Simulation summary

According to r2SCAN meta-GGA, CrAgSrF$_6$ (P$\bar{3}$1c) (remark: another spin order may be lower) has a net moment per formula unit of 3.00 μB.
At the r2SCAN meta-GGA level, FeSiSe (Pmn21) shows a total magnetization of 0.00 μB per formula unit.
According to r2SCAN+rVV10, CoLiF$_4$ (P2$_1$/c) (remark: not the ground state) has a magnetic moment per formula unit of 4.00 μB.
At the r2SCAN meta-GGA level, AlGaCaSi (Cmcm) shows a magnetic moment per formula unit of 0.00 μB.
At the RPBE level, AlMnCu$_2$ Heusler alloy shows a magnetic moment of 3.6 μB/formula unit.
According to PBEsol+SOC, HgFeZr$_2$ (P4/mmm) (remark: another spin order may be lower) has a magnetic moment of 0.51 μB/formula unit.
According to r2SCAN meta-GGA, UAu4Al4 (I4/mmm) has a total magnetic moment of 0.00 μB per formula unit.
At the r2SCAN meta-GGA level, AlZn$_2$Zr$_2$ (Cmmm) shows a net moment of 0.00 μB/formula unit.
At the r2SCAN meta-GGA level, ZnCuAgGeTe$_4$ (I$\bar{4}$) shows a total magnetic moment of 0.00 μB/formula unit.
At the GGA-PBEsol level, Hg$_4$SrK$_4$C$_{24}$ (P6/mmm) shows a total magnetization of 0.00 μB per formula unit.
According to r2SCAN+U, FeNiO$_3$ (R$\bar{3}$) (remark: the magnetic order is undecided) has a magnetic moment of 2.0 μB per formula unit.
At the GGA-PBEsol level, CuCeOTe (P4/nmm) (remark: another spin order may be lower) shows a net moment of 1.00 μB/formula unit.